Calculated properties

Crystal	Symmetry	Case	Method	Remark	E_f [eV]
TmRh3C	Pm-3m	neutral Tm vacancy, Tm-rich	r2SCAN	-	4.9
hexagonal W2MoCrN4	P-6m2, #187	neutral missing nitrogen atom (v_N) (next to 3 Cr and 3 W), 32-atom cell, from the pure elements	r2SCAN	-	1.0
tetragonal MgTi2Rh3	P4/mmm, #123	neutral rhodium-on-titanium antisite defect (Rh_Ti), 24-atom cell, from the pure elements	PET-OMAD-S (machine-learned potential)	-	1.3
hexagonal TaIrAl	P-62m, #189	neutral tantalum-on-aluminum antisite defect (Ta_Al), 27-atom cell, from the pure elements	HSE06	doubtful: it includes the strain energy of another functional's geometry	1.8
monoclinic Sn4SiGe5	Cm, #8	neutral silicon-on-tin antisite defect (Si_Sn) (site 2 of 4), 30-atom cell, from the pure elements	r2SCAN	-	0.2
CaBe2Ge2-type YIr2Si2	-	neutral missing silicon atom (v_Si), site 2b at 0.75 0.25 0.5, Si-rich	r2SCAN	-	1.5
LiAg2VS4	I-4	neutral Ag vacancy, Ag-rich	r²SCAN+rVV10	-	1.1
orthorhombic Y2AlGe3	Pnma, #62	neutral missing yttrium atom (v_Y), site 4c at 0.17 0.25 0.41, Y-rich	r2SCAN	-	2.9